According to r2SCAN+U, Sr4Ta3VO12 (space group Im-3m) has a G of 96.6 GPa, a tensile modulus of 244 GPa, a Poisson's ratio σ of 0.26, a calculated density of 7.29 g/cm^3, a bulk modulus (K) of 173 GPa and an A^U of 0.41. According to r2SCAN+U, CaNiTi2O6 (space group C2/c) has a G of 42.6 GPa, a tensile modulus of 104 GPa, a Poisson's ratio σ of 0.22, a calculated density of 4.01 g/cm^3, a bulk modulus (K) of 46.9 GPa and an A^U of 1.8. According to r2SCAN, ZrV2Al4 (space group I4/mmm) has a G of 98.8 GPa, a tensile modulus of 233 GPa, a Poisson's ratio σ of 0.18, a calculated density of 4.46 g/cm^3, a bulk modulus (K) of 121 GPa and an A^U of 0.24. According to r2SCAN, Ru2AlSi (space group P4/mmm) has a G of 136 GPa, a tensile modulus of 346 GPa, a Poisson's ratio σ of 0.27, a calculated density of 8.40 g/cm^3, a bulk modulus (K) of 253 GPa and an A^U of 0.06. According to r2SCAN, Mg18Al11 (space group Cm) has a G of 25.9 GPa, a tensile modulus of 66.7 GPa, a Poisson's ratio σ of 0.29, a calculated density of 2.11 g/cm^3, a bulk modulus (K) of 52.7 GPa and an A^U of 0.49. At the r2SCAN level, Zr3Ru4Al (space group R-3m) shows a G of 92.9 GPa, a tensile modulus of 241 GPa, a Poisson's ratio σ of 0.30, a calculated density of 8.96 g/cm^3, a bulk modulus (K) of 200 GPa and an A^U of 0.20. At the r2SCAN level, CoPt2 (space group P-3m1) shows a G of 91.9 GPa, a tensile modulus of 244 GPa, a Poisson's ratio σ of 0.33, a calculated density of 17.6 g/cm^3, a bulk modulus (K) of 231 GPa and an A^U of 1.0. According to r2SCAN, YIr6Ge4 (space group P-6m2) has a G of 93.6 GPa, a tensile modulus of 248 GPa, a Poisson's ratio σ of 0.32, a calculated density of 14.8 g/cm^3, a bulk modulus (K) of 234 GPa and an A^U of 0.00.